compound; symmetry; functional; remark; result
SrCu2GeSe4; Ama2; DFT (r2SCAN); signs depend on the cell's orientation; "electronic contribution to the electro-optic coefficient r33 -3.01 pm/V; electronic contribution to the electro-optic coefficient r51 0.85 pm/V; electronic contribution to the electro-optic coefficient r13 0.89 pm/V; electronic contribution to the electro-optic coefficient r42 -1.26 pm/V; electronic contribution to the electro-optic coefficient r23 -1.56 pm/V"
cristobalite-type BPO4; I-4; DFT (r2SCAN); signs depend on the cell's orientation; "electronic contribution to the electro-optic coefficient r63 -0.54 pm/V; electronic contribution to the electro-optic coefficient r41 -0.54 pm/V; electronic contribution to the electro-optic coefficient r13 -0.05 pm/V; electronic contribution to the electro-optic coefficient r51 -0.05 pm/V"
monoclinic LaKSiS4; P21; r²SCAN and r²SCAN+rVV10; signs depend on the cell's orientation; "electronic contribution to the electro-optic coefficient r12 0.26 pm/V; electronic contribution to the electro-optic coefficient r32 0.23 pm/V; electronic contribution to the electro-optic coefficient r61 0.27 pm/V; electronic contribution to the electro-optic coefficient r52 -0.01 pm/V; electronic contribution to the electro-optic coefficient r22 -0.23 pm/V; electronic contribution to the electro-optic coefficient r43 0.19 pm/V"
rhombohedral NbLaCa2O6; R3; DFT (r2SCAN); signs depend on the cell's orientation; "electronic contribution to the electro-optic coefficient r33 1.89 pm/V; electronic contribution to the electro-optic coefficient r51 0.15 pm/V; electronic contribution to the electro-optic coefficient r22 -0.58 pm/V; electronic contribution to the electro-optic coefficient r13 0.14 pm/V; electronic contribution to the electro-optic coefficient r11 0.41 pm/V; electronic contribution to the electro-optic coefficient r41 0.00 pm/V"
monoclinic CsLiSO3·2H2O; Cm; DFT (r2SCAN); signs depend on the cell's orientation; "electronic contribution to the electro-optic coefficient r11 0.85 pm/V; electronic contribution to the electro-optic coefficient r21 -0.64 pm/V; electronic contribution to the electro-optic coefficient r23 -0.42 pm/V; electronic contribution to the electro-optic coefficient r62 -0.65 pm/V; electronic contribution to the electro-optic coefficient r33 -0.02 pm/V; electronic contribution to the electro-optic coefficient r42 -0.44 pm/V"
monoclinic SnHfSi2O7; C2; DFT (r2SCAN); signs depend on the cell's orientation; "electronic contribution to the electro-optic coefficient r41 0.31 pm/V; electronic contribution to the electro-optic coefficient r61 0.10 pm/V; electronic contribution to the electro-optic coefficient r22 -1.05 pm/V; electronic contribution to the electro-optic coefficient r43 -0.30 pm/V; electronic contribution to the electro-optic coefficient r32 -0.33 pm/V; electronic contribution to the electro-optic coefficient r12 0.09 pm/V"
hexagonal GaP; -; DFT (r2SCAN); signs depend on the cell's orientation; "electronic contribution to the electro-optic coefficient r33 -2.51 pm/V; electronic contribution to the electro-optic coefficient r13 0.71 pm/V; electronic contribution to the electro-optic coefficient r51 0.68 pm/V"
monoclinic Ca2AsPO7; Cm; DFT (r2SCAN); signs depend on the cell's orientation; "electronic contribution to the electro-optic coefficient r31 0.02 pm/V; electronic contribution to the electro-optic coefficient r62 0.06 pm/V; electronic contribution to the electro-optic coefficient r21 0.06 pm/V; electronic contribution to the electro-optic coefficient r23 -0.01 pm/V; electronic contribution to the electro-optic coefficient r53 0.02 pm/V; electronic contribution to the electro-optic coefficient r11 -0.62 pm/V"
tetragonal ordered Sr0.5Ca0.5CrO4; I-4m2; DFT (r2SCAN); signs depend on the cell's orientation; "electronic contribution to the electro-optic coefficient r13 0.20 pm/V; electronic contribution to the electro-optic coefficient r51 0.18 pm/V"
half-Heusler NiHoSb; -; DFT (r2SCAN); signs depend on the cell's orientation; electronic contribution to the electro-optic coefficient r41 2.91 pm/V
tetragonal ordered Mg0.5Hg0.25Zn0.25Se; I-42m; r²SCAN and r²SCAN+rVV10; signs depend on the cell's orientation; "electronic contribution to the electro-optic coefficient r63 2.32 pm/V; electronic contribution to the electro-optic coefficient r41 2.50 pm/V"
monoclinic Sc2Ba3Ge4O14; C2; DFT (r2SCAN); signs depend on the cell's orientation; "electronic contribution to the electro-optic coefficient r63 -0.42 pm/V; electronic contribution to the electro-optic coefficient r52 -0.40 pm/V; electronic contribution to the electro-optic coefficient r22 -0.57 pm/V; electronic contribution to the electro-optic coefficient r12 0.27 pm/V; electronic contribution to the electro-optic coefficient r43 0.11 pm/V; electronic contribution to the electro-optic coefficient r32 0.10 pm/V"
cubic RuSeS; P213; DFT (r2SCAN); signs depend on the cell's orientation; electronic contribution to the electro-optic coefficient r41 0.19 pm/V
Ag2Ga2TeS3; C2; DFT (r2SCAN); signs depend on the cell's orientation; "electronic contribution to the electro-optic coefficient r32 -2.30 pm/V; electronic contribution to the electro-optic coefficient r43 -2.42 pm/V; electronic contribution to the electro-optic coefficient r52 -1.97 pm/V; electronic contribution to the electro-optic coefficient r63 -2.06 pm/V; electronic contribution to the electro-optic coefficient r41 -1.93 pm/V; electronic contribution to the electro-optic coefficient r22 -1.63 pm/V"
monoclinic ordered Cd0.5Zn0.5Te0.5Se0.5; Cc; r²SCAN and r²SCAN+rVV10; signs depend on the cell's orientation; "electronic contribution to the electro-optic coefficient r23 -3.32 pm/V; electronic contribution to the electro-optic coefficient r13 3.32 pm/V; electronic contribution to the electro-optic coefficient r42 -3.35 pm/V; electronic contribution to the electro-optic coefficient r51 3.34 pm/V; electronic contribution to the electro-optic coefficient r11 0.39 pm/V; electronic contribution to the electro-optic coefficient r31 0.21 pm/V"
CdGeN2; Pna21; DFT (r2SCAN); signs depend on the cell's orientation; "electronic contribution to the electro-optic coefficient r13 -0.04 pm/V; electronic contribution to the electro-optic coefficient r42 0.51 pm/V; electronic contribution to the electro-optic coefficient r51 -0.04 pm/V; electronic contribution to the electro-optic coefficient r33 -0.41 pm/V; electronic contribution to the electro-optic coefficient r23 0.51 pm/V"
TiIrZnAl; F-43m; DFT (r2SCAN); signs depend on the cell's orientation; electronic contribution to the electro-optic coefficient r41 1.17 pm/V
trigonal Mo2WS6; P3m1; r²SCAN and r²SCAN+rVV10; signs depend on the cell's orientation; "electronic contribution to the electro-optic coefficient r22 0.13 pm/V; electronic contribution to the electro-optic coefficient r51 -0.05 pm/V; electronic contribution to the electro-optic coefficient r13 -0.02 pm/V; electronic contribution to the electro-optic coefficient r33 0.01 pm/V"
orthorhombic ordered Mg0.5Zn0.5Te; Pmc21; r²SCAN and r²SCAN+rVV10; signs depend on the cell's orientation; "electronic contribution to the electro-optic coefficient r33 -2.78 pm/V; electronic contribution to the electro-optic coefficient r23 1.24 pm/V; electronic contribution to the electro-optic coefficient r42 1.20 pm/V; electronic contribution to the electro-optic coefficient r13 1.07 pm/V; electronic contribution to the electro-optic coefficient r51 1.06 pm/V"
Na2ZnGe2S6; Cc; DFT (r2SCAN); signs depend on the cell's orientation; "electronic contribution to the electro-optic coefficient r62 1.12 pm/V; electronic contribution to the electro-optic coefficient r21 1.02 pm/V; electronic contribution to the electro-optic coefficient r11 0.76 pm/V; electronic contribution to the electro-optic coefficient r13 -0.54 pm/V; electronic contribution to the electro-optic coefficient r51 -0.51 pm/V; electronic contribution to the electro-optic coefficient r53 -0.62 pm/V"
tetragonal InMg2AgTe4; I-42m; r²SCAN and r²SCAN+rVV10; signs depend on the cell's orientation; "electronic contribution to the electro-optic coefficient r63 -3.35 pm/V; electronic contribution to the electro-optic coefficient r41 -3.45 pm/V"
trigonal ordered Ge0.125Si0.875O2; P3121; DFT (r2SCAN); signs depend on the cell's orientation; "electronic contribution to the electro-optic coefficient r11 -0.32 pm/V; electronic contribution to the electro-optic coefficient r41 0.00 pm/V"
tetragonal ordered Mg0.6Hg0.4Se; I-4m2; r²SCAN and r²SCAN+rVV10; signs depend on the cell's orientation; "electronic contribution to the electro-optic coefficient r51 4.18 pm/V; electronic contribution to the electro-optic coefficient r13 3.64 pm/V"
orthorhombic MoCa3N4; Pmn21; DFT (r2SCAN); signs depend on the cell's orientation; "electronic contribution to the electro-optic coefficient r33 0.74 pm/V; electronic contribution to the electro-optic coefficient r13 -0.54 pm/V; electronic contribution to the electro-optic coefficient r23 -0.33 pm/V; electronic contribution to the electro-optic coefficient r51 -0.54 pm/V; electronic contribution to the electro-optic coefficient r42 -0.32 pm/V"